{"formula": "Sr2V0.75Fe0.25O4", "sg": "I4/mmm", "case": "random alloy", "xc": "HSE", "remark": "One of its two starts of the spins gave no result, and may have been far lower, so its energies are only upper limits", "calculated E_gap [eV]": 1.61}
{"formula": "Co4Pd3Pt2", "sg": "C2/m, monoclinic", "xc": "LDA", "calculated E_gap [eV]": 0.00}
{"formula": "Cu2ScAlO4", "sg": "P6_3/mmc, hexagonal", "xc": "r²SCAN", "calculated E_gap [eV]": 1.15}
{"formula": "TiSSe", "sg": "I2_12_12_1, orthorhombic", "xc": "GW (G0W0 from PBE)", "calculated E_gap [eV]": 2.20}
{"formula": "ZnSc5GaAl4O16", "sg": "C2/m, monoclinic", "xc": "HSE", "calculated E_gap [eV]": 4.80}
{"formula": "Ba4CaZr5O15", "sg": "P4/mmm, tetragonal", "xc": "HSE", "calculated E_gap [eV]": 4.65}
{"formula": "Ti4Ru5Ge", "sg": "P4/mmm, tetragonal", "xc": "r²SCAN", "calculated E_gap [eV]": 0.00}
{"formula": "C3H6MnN4O4", "sg": "Pca2_1, orthorhombic", "xc": "r2SCAN+rVV10", "calculated E_gap [eV]": 2.84}
{"formula": "TlFeCl3", "sg": "C2/c, monoclinic", "xc": "HSE", "calculated E_gap [eV]": 3.55}
{"formula": "Ni5O4S", "sg": "P63/mmc", "xc": "r²SCAN", "calculated E_gap [eV]": 1.48}
{"formula": "CsK3Cu3Ag", "sg": "Pmm2", "xc": "HSEsol+SOC", "calculated E_gap [eV]": 0.00}
{"formula": "SnTe2", "sg": "P-3m1, trigonal", "xc": "vdW-DF3-opt2", "calculated E_gap [eV]": 0.00}
{"formula": "Ba2UPuO6", "sg": "I4/m, tetragonal", "xc": "r2SCAN+U", "calculated E_gap [eV]": 0.74}
{"formula": "Sn12PoS23", "sg": "P1, triclinic", "xc": "HSE06+D3", "calculated E_gap [eV]": 0.92}
{"formula": "CuBe2AlTe4", "sg": "Pmn2_1, orthorhombic", "xc": "HSE06+D3", "calculated E_gap [eV]": 2.16}
{"formula": "BaPuO2N", "sg": "P4/mmm, tetragonal", "xc": "HSE", "calculated E_gap [eV]": 2.16}